At the GW (G0W0@r²SCAN) level, Se substituting for Br in YClBr2 (C2/m) (1 in 16) shows a computed ε(lowest unoccupied) − ε(highest occupied) of 3.120 eV.
At the r²SCAN+D3(BJ)+SOC level, a neutral S vacancy (site 1 of 3) in Mo2S3Te (P2/m, No. 10) (24-atom supercell) shows a computed ε(lowest unoccupied) − ε(highest occupied) of 0.000 eV.
According to DD-r²SCANH, an As atom occupying a Zn lattice site in ZnSiO3 (zinc metasilicate) (Ibam, No. 72) (1 of 8 replaced) has a computed ε(lowest unoccupied) − ε(highest occupied) of 4.484 eV, a total spin magnetic moment of the cell of 1 μB and a largest atomic spin magnetic moment of 0.319 μB.
At the HSE06 level, Ag substituting for Zn (next to 4 S) in Zn6S5Se (C222) (1 in 12) shows a computed ε(lowest unoccupied) − ε(highest occupied) of 0.000 eV.